First-principles data

crystal & space group & method & result \\
\hline
MoNTa & P3m1, no. 156 & PBEsol & cell volume V 37.96 Å³; number of atoms in the cell 3; volume per atom 12.65 Å³ \\
CaO$_{3}$Zr & Cmcm, no. 63 & LDA & unit cell volume (Z = 4) 242.5 Å³ \\
Ag$_{2}$CoRu$_{2}$ & R3m, no. 160 & MACE-MPA-0 (machine-learned potential) & volume of the conventional unit cell (hexagonal axes) 223.8 Å³; number of atoms in the cell 15; volume per atom 14.92 Å³ \\
ZrTaSi4 & C2/m & PBEsol & unit cell volume 371.2 Å³; number of atoms in the cell 24 \\
MoN$_{8}$Sc$_{7}$ & P4/mmm, no. 123 & PBEsol & unit-cell volume 173.1 Å³; number of atoms in the cell 16 \\
K2PtSe2 & C2/m & PBEsol & volume of the unit cell (10 atoms) 265.2 Å³; volume per atom 26.52 Å³ \\
BaCrO$_{6}$Te & C2, no. 5 & r2SCAN+U & unit cell volume (Z = 2) 266.0 Å³ \\
Cr$_{2}$Ir$_{5}$Ni & I4/mmm, no. 139 & r2SCAN+rVV10 & cell volume V (16 atoms) 213.0 Å³ \\